[PET-OMAD-S (machine-learned potential)] Y₆In₂O [Fm3̄m, #225]: conventional cell volume = 876.7 Å³, number of formula units Z = 4
[PBEsol] Na₂Al₂P₂S [C2/m, #12]: unit cell volume = 296.5 Å³, number of atoms in the cell = 14
[r2SCAN+rVV10] PbFCl-type yttrium oxychloride: volume of the conventional unit cell (Z = 2) = 99.96 Å³, volume per atom = 16.66 Å³
[r2SCAN] KSnPS4 [P21]: cell volume V (14 atoms) = 367.4 Å³